Calculated properties

When Ca2GeSe4 (space group Pnma) is calculated with r²SCAN+rVV10, the incompressibility K is 37.8 GPa.
When Sc2MgZn8 (space group Immm) is calculated with r²SCAN, the 3d-projected electron count per Sc site in the occupied bands is 2.5, the occupied Sc 3d band center relative to the Fermi level is -1.94 eV, the 3d-projected electron count per Zn site in the occupied bands is 10 and the occupied Zn 3d band center relative to the Fermi level is -7.70 eV.
When a neutral Ni-on-Al antisite (4-fold site) in NiZn2Al6 (space group P31m) (27-atom cell) is calculated with r²SCAN, the average nearest-neighbor outward relaxation at the defect site is 0.031 Å and the maximum host-atom displacement is 0.429 Å.
When BiTeF (space group P63mc) (-2% biaxial strain in the (0001) plane) is calculated with r²SCAN, the softest optical mode frequency at q = 0 (negative if unstable) is 10.57 cm-1, the direction-averaged optical dielectric constant is 8.001 and the direction-averaged n(0) is 2.829.